DFT results

Hf6RhAs2 (space group P-62m); r2SCAN; density 12.69 g/cm³; cohesive energy 6.28 eV/atom; states at Fermi level 0.52 per eV per atom
CuPtIrZr (space group Pmmm, #47); r2SCAN; computed band gap 0.00 eV